Within r2SCAN with HSE06 band edges, interstitial H in Ca2Mg(PO4)2·2H2O [P-1] (in the growth that favours it most) is found to have an energy of formation for net charge +1 with the electron chemical potential at the VBM of -1.97 eV.
A Ga self-interstitial in Ga$_{2}$ZnS$_{4}$ [P-42m] (in the growth that favours it most) was studied in r2SCAN with HSE06 band edges, where its energy of formation for net charge +1 with the electron chemical potential at the VBM equals 0.79 eV, its energy of formation for net charge 0 with the electron chemical potential at the VBM equals 3.56 eV and its energy of formation for net charge -1 with the electron chemical potential at the VBM equals 6.58 eV.
Within r2SCAN with HSE06 band edges, a C-for-O substitution in AgLa$_{2}$P$_{2}$O [C2/m] (in the growth that favours it most) (remark: further charges may be stable) is found to have an energy of formation for net charge +2 with the electron chemical potential at the VBM of 4.73 eV, an energy of formation for net charge -1 with the electron chemical potential at the VBM of 3.96 eV and an energy of formation for net charge -2 with the electron chemical potential at the VBM of 4.14 eV.
Within r2SCAN+rVV10 with HSE06 band edges, Si on P's site in Sr2GaSiP [P21/m] (in the growth that favours it most) (remark: further charges may be stable) is found to have an energy of formation for net charge +1 with the electron chemical potential at the VBM of 0.82 eV, an energy of formation for net charge 0 with the electron chemical potential at the VBM of 1.03 eV and an energy of formation for net charge -1 with the electron chemical potential at the VBM of 1.50 eV.
A Mg vacancy in ordered MgTe$_{0.5}$Se$_{0.5}$ [Cm] (site 2a at 0.23 0 0.74, in the growth that favours it most) was studied in r2SCAN+rVV10 with HSE06 band edges, where its energy of formation for net charge +2 with the electron chemical potential at the VBM equals 1.58 eV, its energy of formation for net charge -1 with the electron chemical potential at the VBM equals 3.16 eV and its energy of formation for net charge -2 with the electron chemical potential at the VBM equals 4.92 eV.
S on the Si site in AgLa$_{3}$SiS$_{7}$ [P6$_{3}$] (in the growth that favours it most) was studied in r2SCAN with HSE06 band edges, where its energy of formation for net charge +2 with the electron chemical potential at the VBM equals 0.30 eV, its energy of formation for net charge +1 with the electron chemical potential at the VBM equals 0.97 eV, its energy of formation for net charge 0 with the electron chemical potential at the VBM equals 1.98 eV, its energy of formation for net charge -1 with the electron chemical potential at the VBM equals 3.64 eV and its energy of formation for net charge -2 with the electron chemical potential at the VBM equals 5.45 eV.
Within r2SCAN+rVV10 with HSE06 band edges, a Cr-for-Cd substitution in wurtzite CdSe (in the growth that favours it most) is found to have an energy of formation for net charge +2 with the electron chemical potential at the VBM of 0.06 eV, an energy of formation for net charge +1 with the electron chemical potential at the VBM of 0.17 eV, an energy of formation for net charge 0 with the electron chemical potential at the VBM of 0.90 eV and an energy of formation for net charge -1 with the electron chemical potential at the VBM of 2.70 eV.
Within r2SCAN with HSE06 band edges, a Ga-for-Sn substitution in half-Heusler SnCoTa (in the growth that favours it most) is found to have an energy of formation for net charge 0 with the electron chemical potential at the VBM of 1.39 eV and an energy of formation for net charge -1 with the electron chemical potential at the VBM of 1.41 eV.
A Sn-for-Bi substitution in BiYSe$_{3}$ [P2$_{1}$/m] (in the growth that favours it most) was studied in r2SCAN+rVV10 with HSE06 band edges, where its energy of formation for net charge +1 with the electron chemical potential at the VBM equals -0.27 eV, its energy of formation for net charge 0 with the electron chemical potential at the VBM equals 0.37 eV and its energy of formation for net charge -1 with the electron chemical potential at the VBM equals 1.29 eV.
Within r2SCAN with HSE06 band edges, O on the F site in Y$_{2}$K$_{5}$Si$_{4}$O$_{13}$F [P2$_{1}$/m] (in the growth that favours it most) (remark: further charges may be stable) is found to have an energy of formation for net charge 0 with the electron chemical potential at the VBM of 1.71 eV and an energy of formation for net charge -1 with the electron chemical potential at the VBM of 3.36 eV.
Li on Zn's site in Zn3TeSe2 [Cc] (site 4a at 0.02 0.24 0.5, in the growth that favours it most) was studied in r2SCAN+rVV10 with HSE06 band edges, where its energy of formation for net charge 0 with the electron chemical potential at the VBM equals 1.11 eV and its energy of formation for net charge -1 with the electron chemical potential at the VBM equals 1.17 eV.
Within r2SCAN+rVV10 with HSE06 band edges, In on Zn's site in ZnTe [F-43m] (in the growth that favours it most) (remark: further charges may be stable) is found to have an energy of formation for net charge +1 with the electron chemical potential at the VBM of -0.60 eV and an energy of formation for net charge -1 with the electron chemical potential at the VBM of 3.13 eV.
Within r2SCAN with HSE06 band edges, a Bi self-interstitial in BiYO$_{3}$ [Pnma] (in the growth that favours it most) (remark: further charges may be stable) is found to have an energy of formation for net charge +5 with the electron chemical potential at the VBM of -0.28 eV, an energy of formation for net charge +4 with the electron chemical potential at the VBM of 0.06 eV, an energy of formation for net charge +3 with the electron chemical potential at the VBM of 0.37 eV, an energy of formation for net charge +2 with the electron chemical potential at the VBM of 2.30 eV, an energy of formation for net charge +1 with the electron chemical potential at the VBM of 3.83 eV and an energy of formation for net charge 0 with the electron chemical potential at the VBM of 6.42 eV.
Within r2SCAN with HSE06 band edges, S on the Te site in ordered ZnTe$_{0.5}$S$_{0.5}$ [Cm] (site 2a at 0.67 0 0.53, in the growth that favours it most) is found to have an energy of formation for net charge 0 with the electron chemical potential at the VBM of 0.22 eV.
K on the La site in LaKTe$_{2}$ [R-3m] (in the growth that favours it most) was studied in r2SCAN+rVV10 with HSE06 band edges (remark: further charges may be stable), where its energy of formation for net charge -1 with the electron chemical potential at the VBM equals 1.99 eV and its energy of formation for net charge -2 with the electron chemical potential at the VBM equals 2.67 eV.
Si vacancy in Zn2SnSiP4 [I-4] (in the growth that favours it most) was studied in r2SCAN with HSE06 band edges (remark: further charges may be stable), where its energy of formation for net charge +2 with the electron chemical potential at the VBM equals 1.06 eV, its energy of formation for net charge +1 with the electron chemical potential at the VBM equals 1.16 eV, its energy of formation for net charge 0 with the electron chemical potential at the VBM equals 1.59 eV, its energy of formation for net charge -1 with the electron chemical potential at the VBM equals 3.54 eV, its energy of formation for net charge -2 with the electron chemical potential at the VBM equals 5.47 eV and its energy of formation for net charge -3 with the electron chemical potential at the VBM equals 7.52 eV.